[MACE-MPA-0 (machine-learned potential)] CdZnS2 (I-42d, no. 122): volume of the conventional unit cell = 367.7 Å³, number of formula units Z = 4
[r²SCAN+D3(BJ)-ATM] Cs3KPt2H4 (P-4m2): conventional cell volume = 281.9 Å³, number of atoms in the cell = 10
[HSE06] Co2Cu3Ni3 (Pm) (remark: doubtful: the cell isn't fully relaxed): conventional cell volume = 95.77 Å³, number of formula units Z = 1, volume per atom = 11.97 Å³
[PBE+D3(BJ)] InTe (C2/m): unit cell volume = 244.3 Å³, number of atoms in the cell = 8, volume per atom = 30.53 Å³
[r²SCAN+rVV10] ScVO4 (C2/m, no. 12): unit cell volume = 629.8 Å³, number of formula units Z = 8, volume per atom = 13.12 Å³
[rev-vdW-DF2] paraguanajuatite (Bi2Se3): volume of the unit cell (hexagonal axes) = 435.8 Å³, number of formula units Z = 3, volume per atom = 29.05 Å³
[HSE06] Mg2Cd5STe6 (Cm, no. 8): volume of the unit cell = 929.2 Å³, number of formula units Z = 2
[HISS] ScRhGe (P-62m): cell volume V (Z = 3) = 145.5 Å³
[r2SCAN] WMo2MnB4 (Imm2, no. 44): unit cell volume (Z = 2) = 158.9 Å³
[PET-MAD-S 1.6 (machine-learned potential)] Au4NF (P-43m, no. 215): unit cell volume (Z = 1) = 112.0 Å³
[HSE06] Ga5As2Sb3 (I-4m2, no. 119): cell volume V = 527.7 Å³, number of formula units Z = 2
[PBEsol] Sn2Ge3O8 (C2/m, no. 12): cell volume V = 380.2 Å³, number of formula units Z = 2
[r2SCAN] InB2AsSb2 (P3m1): unit-cell volume = 129.6 Å³, number of formula units Z = 1
[r2SCAN] Cs3SCl (Pnma): cell volume (Z = 4) = 959.2 Å³, volume per atom = 47.96 Å³
[PET-OMat-S (machine-learned potential)] LaNi2GeSb (P4/nmm): unit-cell volume = 187.8 Å³, number of formula units Z = 2
[SevenNet-l3i5 (machine-learned potential)] MoCr3Rh4 (I4/mmm) (remark: not the ground state): volume of the conventional unit cell (Z = 2) = 217.8 Å³, volume per atom = 13.61 Å³
[PET-MAD-S 1.6 (machine-learned potential)] BaSrZrSnO6 (F-43m, no. 216): cell volume V (40 atoms) = 566.3 Å³, volume per atom = 14.16 Å³
[r2SCAN] CrNiRhPt (Pmmm, no. 47): cell volume V (Z = 1) = 53.04 Å³
[r2SCAN] SrCO3 (R3m, no. 160): volume of the unit cell (hexagonal axes) = 192.4 Å³, number of atoms in the cell = 15, volume per atom = 12.83 Å³
[r²SCAN+rVV10] ordered Cd0.25Zn0.75Te (R3m, no. 160): unit cell volume (hexagonal axes) = 713.8 Å³, number of atoms in the cell = 24
[PBE+U] BaFe2Ge2O8 (P-3c1): volume of the unit cell = 447.2 Å³, number of formula units Z = 2
[PBEsol] Sr2IrGe (R3m, no. 160): conventional cell volume (hexagonal axes, 12 atoms) = 384.0 Å³, volume per atom = 32.00 Å³
[LDA] AuCu (R-3m): cell volume V (hexagonal axes) = 85.86 Å³, number of formula units Z = 3
[SevenNet-0 (machine-learned potential)] CdZn3S3Se (R3m, no. 160): volume of the conventional unit cell (hexagonal axes) = 539.6 Å³, number of formula units Z = 3, volume per atom = 22.48 Å³
[PBE] KSrAu2Al2 (Cm, no. 8): unit cell volume (Z = 2) = 302.2 Å³, volume per atom = 25.18 Å³
[r²SCAN+rVV10] C14H12ClCoN11 (P2_1, no. 4): volume of the unit cell (78 atoms) = 806.5 Å³, volume per atom = 10.34 Å³
[PBEsol] Pd8Ga (I4/mmm, no. 139): volume of the conventional unit cell = 259.8 Å³, number of atoms in the cell = 18
[CHGNet 0.3.0 (machine-learned potential)] WMoO5 (I4mm, no. 107): unit cell volume = 258.5 Å³, number of formula units Z = 2
[SevenNet-l3i5 (machine-learned potential)] ordered PbHf0.5Ti0.5O3 (Amm2, no. 38): volume of the unit cell (20 atoms) = 278.8 Å³, volume per atom = 13.94 Å³
[MACE-MPA-0 (machine-learned potential)] HfSi4C3Ge2 (P3m1, no. 156): volume of the conventional unit cell (10 atoms) = 141.1 Å³
[r2SCAN] CuNi2AuIn2 (Cmmm, no. 65): volume of the unit cell = 206.4 Å³, number of atoms in the cell = 12
[AM05] ScInO2Se (P2/m, no. 10): volume of the conventional unit cell = 84.56 Å³, number of formula units Z = 1